Simulation summary

Q: What does PBEsol give for AuTa (space group #129)?
A: The (ρλ)_ab is 7.909 10⁻¹⁶ Ω m² and the c-axis resistivity–mean free path product is 17.64 10⁻¹⁶ Ω m².

Q: What does WC give for fcc Ca (uniaxial strain ∥ [111]: +3%, transverse dimensions constant)?
A: The (ρλ)_ab is 11.76 10⁻¹⁶ Ω m² and the c-axis resistivity–mean free path product is 12.90 10⁻¹⁶ Ω m².

Task: estimate the r2SCAN result for Pt$_{2}$Os (space group #164).
Answer: (ρλ)_ab 4.703 10⁻¹⁶ Ω m² and c-axis resistivity–mean free path product 6.107 10⁻¹⁶ Ω m²

Q: What does r2SCAN give for Zr$_{3}$Sc (space group #123) (using the YZr$_{3}$ cell parameters)?
A: The (ρλ)_ab is 12.98 10⁻¹⁶ Ω m² and the c-axis resistivity–mean free path product is 15.16 10⁻¹⁶ Ω m².

Q: What does PBEsol give for Rh$_{3}$Zr$_{2}$Si (space group #166)?
A: The (ρλ)_ab is 16.95 10⁻¹⁶ Ω m², the c-axis resistivity–mean free path product is 6.911 10⁻¹⁶ Ω m², the VRH Poisson's ratio is 0.314, the longitudinal wave velocity of the polycrystalline aggregate is 5.981 km/s, the polycrystalline transverse sound velocity is 3.115 km/s and the elastic Debye temperature θ$_{D}$ is 415.4 K.

Task: estimate the PBEsol result for Cu$_{2}$Hf (space group #191).
Answer: (ρλ)_ab 14.49 10⁻¹⁶ Ω m² and c-axis resistivity–mean free path product 11.28 10⁻¹⁶ Ω m²

Q: What does PBEsol give for Mo$_{2}$TaN$_{3}$ (space group #155)?
A: The (ρλ)_ab is 7.983 10⁻¹⁶ Ω m², the c-axis resistivity–mean free path product is 6.303 10⁻¹⁶ Ω m², the VRH Poisson's ratio is 0.270, the longitudinal wave velocity of the polycrystalline aggregate is 7.515 km/s, the polycrystalline transverse sound velocity is 4.218 km/s and the elastic Debye temperature θ$_{D}$ is 645.4 K.

Task: estimate the r²SCAN+SOC result for Au (uniaxially strained by +1.5% along [001]).
Answer: (ρλ)_ab 8.511 10⁻¹⁶ Ω m² and c-axis resistivity–mean free path product 8.447 10⁻¹⁶ Ω m²